Ru2Co3, (100)-oriented film, about 11 Å thick ({211} on the underlying cubic axes)
functional: PBEsol+DMFT
coefficient of the T-linear term in the electronic heat capacity: 39.540 mJ/(mol K²)

Ta5CoRu5Pt [Imm2]
functional: PBEsol+DMFT
coefficient of the T-linear term in the electronic heat capacity: 29.48 mJ/(mol K²)

Ru6Cd5P [Immm]
functional: PBEsol+DMFT
coefficient of the T-linear term in the electronic heat capacity: 58.43 mJ/(mol K²)

Ti2FeAuCo2Al2 [P-4m2], -1.5% biaxial strain in the (001) plane
functional: PBEsol+DMFT
coefficient of the T-linear term in the electronic heat capacity: 17.544 mJ/(mol K²)

Co2Cu3Al2 [R3m], (11-20) surface, 3.9 Å film
functional: PBEsol+DMFT
coefficient of the T-linear term in the electronic heat capacity: 85.47 mJ/(mol K²)

Sc2ZrCo3 [P4/mmm]
functional: PBEsol+DMFT
coefficient of the T-linear term in the electronic heat capacity: 22.320 mJ/(mol K²)

CdTi2C [R-3m]
functional: PBEsol+DMFT
coefficient of the T-linear term in the electronic heat capacity: 5.684 mJ/(mol K²)

Zr2PdSi2 [P4/mbm]
functional: PBEsol+DMFT
coefficient of the T-linear term in the electronic heat capacity: 5.495 mJ/(mol K²)